Calculated properties

DFT-r2SCAN gives AgPtF6 (space group C2/m) a cell volume V (Z = 2) of 235.7 Å³.
DFT-PBEsol predicts that Ti2PbSrO6 (space group Pmm2) has a conventional cell volume (Z = 1) of 121.2 Å³.
HSEsol predicts that Ba2ZrS4 (space group I4/mmm) has a unit cell volume (Z = 2) of 378.7 Å³ and a volume per atom of 27.05 Å³.
HSEsol gives Bi3In5Se12 (space group Ia-3d) a unit-cell volume (Z = 8) of 4365 Å³ and a volume per atom of 27.28 Å³.